* monoclinic LaSbS<sub>2</sub>Br<sub>2</sub> (P2<sub>1</sub>/c, No. 14): vdW-DF2 lattice parameter along the a axis 8.997 Å, b 9.590 Å, lattice parameter c 18.171 Å, β angle 104.08 deg
* orthorhombic GeH<sub>3</sub>Cl (Cmc2<sub>1</sub>, No. 36), external pressure of 1 GPa: HSE06+D3 lattice parameter along the a axis 6.907 Å, b 5.395 Å, lattice parameter c 8.124 Å, density 2.438 g/cm^3, mean nearest-neighbour distance 1.650 Å